First-principles data

r²SCAN predicts that Fe<sub>2</sub>Ge<sub>3</sub> (R-3c) has a unit-cell volume (hexagonal axes, 30 atoms) of 466.5 Å³.
r²SCAN predicts that TiPbS<sub>3</sub> (P4mm) has a unit-cell volume of 122.4 Å³ and a number of atoms in the cell of 5.
AM05 gives WBaO<sub>3</sub> (Pm-3m) a unit-cell volume (5 atoms) of 65.08 Å³.
r²SCAN gives CoNi<sub>2</sub>TeO<sub>6</sub> (R3) a unit-cell volume (hexagonal axes, 30 atoms) of 313.8 Å³.
SCAN predicts that Ca<sub>2</sub>SrTe<sub>3</sub> (P-3m1) has a unit-cell volume (Z = 1) of 204.5 Å³.
r²SCAN gives BiCs<sub>3</sub>F<sub>6</sub> (P2<sub>1</sub>/c) a unit-cell volume (20 atoms) of 495.8 Å³.
r2SCAN+U predicts that Li<sub>2</sub>CoTi<sub>4</sub>O<sub>20</sub>As<sub>4</sub> (P1) has a unit-cell volume of 740.9 Å³ and a number of formula units Z of 2.
r²SCAN predicts that Zn<sub>3</sub>SSe<sub>2</sub> (R3) has a unit-cell volume (hexagonal axes, 36 atoms) of 779.3 Å³.
OFR2 predicts that Cs3RbAu2P2 (Pm) has a unit-cell volume of 262.1 Å³ and a number of formula units Z of 1.
r²SCAN predicts that InTiMgC (P-6m2) has a unit-cell volume (8 atoms) of 130.0 Å³.
HSE predicts that Be<sub>4</sub>CdTe<sub>5</sub> (I-4m2) has a unit-cell volume of 492.6 Å³ and a number of atoms in the cell of 20.
CHGNet 0.3.0+D3(BJ) (machine-learned potential) predicts that Ba5P4 (Cmce) has a unit-cell volume (Z = 4) of 1143 Å³ and a volume per atom of 31.74 Å³.
r²SCAN predicts that Pb<sub>3</sub>MgS<sub>2</sub>Se<sub>2</sub> (Pmm2) has a unit-cell volume of 208.4 Å³ and a number of formula units Z of 1.
r²SCAN gives KY2CuO4 (P-3m1) a unit-cell volume of 125.3 Å³ and a number of atoms in the cell of 8.
GGA-PBEsol gives Sn<sub>2</sub>Ge<sub>4</sub>TeS<sub>5</sub> (Pm) a unit-cell volume of 281.9 Å³ and a number of atoms in the cell of 12.
r²SCAN predicts that Li<sub>3</sub>B<sub>2</sub>I (P6<sub>3</sub>/mmc) has a unit-cell volume (12 atoms) of 266.5 Å³.
GGA-PBEsol gives CSi<sub>2</sub> (P-3m1) a unit-cell volume (6 atoms) of 76.51 Å³.
r2SCAN+SOC gives PtSbTe (Pmn21) a unit-cell volume of 150.5 Å³ and a number of atoms in the cell of 6.
DFT-LDA predicts that CdCs<sub>2</sub>Se<sub>2</sub>O<sub>6</sub> (R-3m) has a unit-cell volume (hexagonal axes) of 577.8 Å³ and a number of atoms in the cell of 33.
PW91 gives BiTaO4 (I41/amd) a unit-cell volume (24 atoms) of 393.7 Å³.
r²SCAN gives Re<sub>5</sub>V<sub>3</sub>B<sub>4</sub> (Amm2) a unit-cell volume of 265.9 Å³ and a number of atoms in the cell of 24.
r²SCAN gives Ag<sub>3</sub>CsS<sub>2</sub> (R-3m) a unit-cell volume (hexagonal axes, Z = 3) of 621.9 Å³.
revPBE predicts that rock-salt indium phosphide has a unit-cell volume of 176.8 Å³ and a number of atoms in the cell of 8.
DFT-LDA gives AuYTe<sub>2</sub> (R-3m) a unit-cell volume (hexagonal axes, 12 atoms) of 406.1 Å³.